[r2SCAN] Ba6Cr3O14 [P3, no. 143] (remark: another spin order may be lower): magnetic moment per formula unit = 2.00 μB
[r2SCAN+U] MnCrIr2O5F3 [Pca21, no. 29] (remark: the magnetic order is undecided): magnetic moment per formula unit = 0.00 μB
[HSE06] Y2Mo3O12 [Pba2]: magnetic moment per formula unit = 0.00 μB
[r2SCAN] Cr4C3N [Pmm2, no. 25]: magnetic moment per formula unit = 0.00 μB
[HSE06] fluorite-type SnO2 [Fm-3m, no. 225]: magnetic moment per formula unit = 0.00 μB
[r2SCAN] TaNbO5 [Pnma]: magnetic moment per formula unit = 0.00 μB
[r2SCAN] Ni3PtAl4 [P4/mmm, no. 123]: magnetic moment per formula unit = 0.00 μB
[r2SCAN] Ba2FeNbO6 [P4/mmm, no. 123] (remark: not the ground state): magnetic moment per formula unit = 4.75 μB
[r2SCAN+rVV10] Ac2TeS2 [P-3m1]: magnetic moment per formula unit = 0.00 μB
[r2SCAN] VPdPt [Cmcm]: magnetic moment per formula unit = 0.00 μB
[r2SCAN] Y2Mn3Ge5 [Ibam, no. 72]: magnetic moment per formula unit = 0.00 μB
[r2SCAN+rVV10] Cs6SiTeF8 [Fm-3m, no. 225]: magnetic moment per formula unit = 0.00 μB
[vdW-DF-cx] Ca17MgGa18Se18S27 [P3m1, no. 156]: magnetic moment per formula unit = 0.00 μB
[HSE06] K2H4CoSe2O10 [P-1, no. 2] (remark: other calculations of this phase find no net moment): magnetic moment per formula unit = 3.00 μB
[r2SCAN+rVV10] InSe [P63/m, no. 176]: magnetic moment per formula unit = 0.00 μB
[r2SCAN+rVV10] PbPdF4 [I4/mcm, no. 140]: magnetic moment per formula unit = 0.00 μB